vdW-DF-C09 predicts that the (100) surface of BaAg2SnS2Se2 (space group C2) (4.1 Å film) has an E_vac − E_CBM of 3.74 eV.